* lanthanum vanadium oxide (LaVO4) in I41/a, under 1.5 GPa pressure: HSE06+BSE (remark: doubtful) ground-state direct-exciton binding energy 1.240 eV, optical gap (lowest bright exciton) 3.913 eV, index of refraction n at a wavelength of 589 nm accounting for electron-hole attraction 2.254
* C3FN in P21/m: HSE06+BSE ground-state direct-exciton binding energy 3.923 eV, optical gap (lowest bright exciton) 4.468 eV
* A-La2O3, +0.8% equibiaxial strain in (10-10): HSE06+BSE (remark: doubtful) ground-state direct-exciton binding energy 0.494 eV, index of refraction n at a wavelength of 589 nm accounting for electron-hole attraction 2.207; vs measured: unstrained La2O3 (P-3m1): refractive index = 1.89 (at 2000 nm)
* Gd2CN2O2 in P-3m1, +1.5% equibiaxial strain in (0001): HSE06+BSE (remark: doubtful) ground-state direct-exciton binding energy 0.680 eV, index of refraction n at a wavelength of 589 nm accounting for electron-hole attraction 2.053
* MoTe2 in P63mc, sheet, 1 layer: HSE06+BSE ground-state direct-exciton binding energy 0.402 eV, optical gap (lowest bright exciton) 1.118 eV
* Cs2SnF2Br4 in C2/m: HSE06+BSE ground-state direct-exciton binding energy 1.684 eV, optical gap (lowest bright exciton) 2.607 eV
* indium cadmium fluoride (InCdF3) in Pm-3m: G0W0+BSE ground-state direct-exciton binding energy 0.612 eV, optical gap (lowest bright exciton) 5.056 eV, index of refraction n at a wavelength of 589 nm accounting for electron-hole attraction 1.861
* PbZrP2O8 in C2/m, using the BaZrP2O8 cell parameters: HSE06+BSE ground-state direct-exciton binding energy 0.922 eV, optical gap (lowest bright exciton) 4.781 eV, index of refraction n at a wavelength of 589 nm accounting for electron-hole attraction 1.930
* CIN in P4/nmm: HSE06+BSE ground-state direct-exciton binding energy 2.118 eV, optical gap (lowest bright exciton) 3.619 eV, index of refraction n at a wavelength of 589 nm accounting for electron-hole attraction 1.894
* Ba2GaTaO6 in Fm-3m: HSE06+BSE ground-state direct-exciton binding energy 0.819 eV, index of refraction n at a wavelength of 589 nm accounting for electron-hole attraction 2.240
* lithium oxide (LiO) in P-62m, ε_[1-100] = +3%, uniaxial: HSE06+BSE ground-state direct-exciton binding energy 3.274 eV
* K3SeO4F in P-43m: HSE06+BSE ground-state direct-exciton binding energy 2.886 eV, optical gap (lowest bright exciton) 4.898 eV, index of refraction n at a wavelength of 589 nm accounting for electron-hole attraction 1.599
* K2TlPO4 in Imm2, -1.5% biaxial strain in the (001) plane: HSE06+BSE ground-state direct-exciton binding energy 0.889 eV, optical gap (lowest bright exciton) 4.146 eV, index of refraction n at a wavelength of 589 nm accounting for electron-hole attraction 1.947
* ZnH12TeO9 in R3: G0W0+BSE ground-state direct-exciton binding energy 1.610 eV, optical gap (lowest bright exciton) 5.604 eV, index of refraction n at a wavelength of 589 nm accounting for electron-hole attraction 1.696
* cadmium hafnium fluoride (CdHfF6) in Fm-3m, using the ZnHfF6 cell parameters: HSE06+BSE ground-state direct-exciton binding energy 2.500 eV, optical gap (lowest bright exciton) 7.299 eV, index of refraction n at a wavelength of 589 nm accounting for electron-hole attraction 1.516
* RaSnF6 in R-3: HSE06+BSE ground-state direct-exciton binding energy 2.325 eV, optical gap (lowest bright exciton) 5.815 eV, index of refraction n at a wavelength of 589 nm accounting for electron-hole attraction 1.551
* yttrium silver selenide (YAgSe2) in P212121, (001)-oriented surface, slab thickness = 6.8 Å: HSE06+BSE ground-state direct-exciton binding energy 0.972 eV, optical gap (lowest bright exciton) 2.342 eV
* Sr2MoO5 in C2: HSE06+BSE ground-state direct-exciton binding energy 2.082 eV, optical gap (lowest bright exciton) 2.952 eV
* BaBF5 in Pmn21: HSE06+BSE ground-state direct-exciton binding energy 2.076 eV, optical gap (lowest bright exciton) 7.886 eV, index of refraction n at a wavelength of 589 nm accounting for electron-hole attraction 1.514
* C2HgN2 in I-42d, under 2 GPa pressure: HSE06+BSE ground-state direct-exciton binding energy 1.374 eV, optical gap (lowest bright exciton) 5.124 eV, index of refraction n at a wavelength of 589 nm accounting for electron-hole attraction 1.811; vs measured: C2HgN2 (I-42d) at ambient pressure: refractive index = 1.645 (at 589 nm, 298 K)
* calcium oxide (CaO2) in C2/c, -3% equibiaxial strain in (001): G0W0+BSE ground-state direct-exciton binding energy 1.758 eV, index of refraction n at a wavelength of 589 nm accounting for electron-hole attraction 1.835; vs measured: unstrained CaO2 (tetragonal, I4/mmm): refractive index = 1.895 (at 589 nm)
* La2Si2O7 in C2/m: HSE06+BSE (remark: doubtful) ground-state direct-exciton binding energy 0.750 eV, index of refraction n at a wavelength of 589 nm accounting for electron-hole attraction 1.833; vs measured: La2Si2O7 (phase not stated): refractive index = 1.752 (at 589 nm, least principal value)
* HfGeO4 in I41/a, +1.2% uniaxial strain along [100]: HSE06+BSE ground-state direct-exciton binding energy 0.430 eV, optical gap (lowest bright exciton) 5.786 eV, index of refraction n at a wavelength of 589 nm accounting for electron-hole attraction 2.111
* Kr in Im-3m: HSE06+BSE ground-state direct-exciton binding energy 2.042 eV, optical gap (lowest bright exciton) 6.600 eV, index of refraction n at a wavelength of 589 nm accounting for electron-hole attraction 1.471; vs measured: Kr (fcc, Fm-3m): exciton binding energy = 1.53 eV (Wannier series Rydberg, fitted for n >= 2); Kr (solid, Fm-3m): refractive index = 1.367 (at 589 nm, 67 K)
* NaLiHfTeO6 in R3: HSE06+BSE ground-state direct-exciton binding energy 1.120 eV, optical gap (lowest bright exciton) 3.986 eV, reflectivity R(λ = 589 nm) 10.41 %, index of refraction n for 589 nm light 1.953
* beryllium calcium oxide (BeCaO2) in I-42d, +1.5% (001) biaxial strain, out-of-plane dimension fixed: HSE06+BSE ground-state direct-exciton binding energy 0.761 eV, reflectivity R(λ = 589 nm) 10.42 %, index of refraction n for 589 nm light 1.953
* Bi2SO5 in Cm, at 5 GPa: HSE06+BSE ground-state direct-exciton binding energy 0.363 eV, optical gap (lowest bright exciton) 3.805 eV, index of refraction n at a wavelength of 589 nm accounting for electron-hole attraction 2.467
* rutile-type CaBr2 in P42/mnm: HSE06+BSE ground-state direct-exciton binding energy 1.088 eV, index of refraction n at a wavelength of 589 nm accounting for electron-hole attraction 1.945
* C2H8FN4O4P in Cc, ε_[001] = -0.5%, uniaxial: HSE06+BSE ground-state direct-exciton binding energy 3.007 eV, optical gap (lowest bright exciton) 4.808 eV, index of refraction n at a wavelength of 589 nm accounting for electron-hole attraction 1.696
* LaScCN2O2 in P3m1, using the LaYCN2O2 cell parameters: HSE06+BSE (remark: doubtful) ground-state direct-exciton binding energy 0.489 eV, index of refraction n at a wavelength of 589 nm accounting for electron-hole attraction 2.188